First-principles data

crystal & space group & theory & remark & highest-frequency Γ mode without LO–TO splitting [cm-1] \\
\hline
Ag8Sn & I4/mmm & GFN1-xTB (tight binding) & without LO-TO splitting & 164 \\